Formula  Symmetry  Functional  Result
BaMg₂V₂O₈  I4₁/acd, tetragonal  r2SCAN meta-GGA  V_zz(Ba) -1.07 ×10²¹ V/m²; EFG asymmetry parameter η at the Ba site 0.00; magnitude of C_Q(Ba) 6.12 MHz; highest NQR transition frequency for Ba 3.06 MHz; V_zz(Mg) -0.72 ×10²¹ V/m²; EFG asymmetry parameter η at the Mg site 0.63
chromium(II) diphosphate (Cr₂P₂O₇)  C2/m, monoclinic  r²SCAN+U  V_zz(Cr) -2.92 ×10²¹ V/m²; EFG asymmetry parameter η at the Cr site 0.38; magnitude of C_Q(Cr) 10.6 MHz; highest NQR transition frequency for Cr 5.42 MHz; V_zz(P) 6.50 ×10²¹ V/m²; EFG asymmetry parameter η at the P site 0.27
Sc2AgGa3  P3m1  r2SCAN meta-GGA  V_zz(Ag) 4.79 ×10²¹ V/m²; EFG asymmetry parameter η at the Ag site 0.00
C15H7NO3  P21  r²SCAN+rVV10  V_zz(N) -6.06 ×10²¹ V/m²; EFG asymmetry parameter η at the N site 0.21; magnitude of C_Q(N) 2.99 MHz; highest NQR transition frequency for N 2.40 MHz